RPA+ on r2SCAN's orbitals run on elemental silicon (Si), Sn diffusing interstitially, q = 0 (remark: In r2SCAN a form with the displaced host atom further from the guest, or the host further rearranged, lies up to 0.1 eV below the lowest compact form; r2SCAN's gap at that k-point is only 0.28 eV in one structure, and the RPA is unsure at small gaps) finished: three-dimensional diffusion barrier = 0.51 eV